Calculated properties

## Nb9O21(PO4) [I-4]
DFT (r2SCAN) results
electron DOS effective mass: 4.4 m0
effective density of states at the conduction band edge at 300 K: 2.3e+20 per cm³
spacing of the two lowest CBs: 0.00 eV
m$_h$: 3.5 m0
m$_h$* (DOS): 4.3 m0
effective density of states in the valence band at 300 K: 2.2e+20 per cm³

## Sc6Se2S3 [C2/m], (001) surface, ending in half a plane of Se over 3 Sc
DFT (r2SCAN) results
direction-averaged surface stress (tensile positive): 1.7 N/m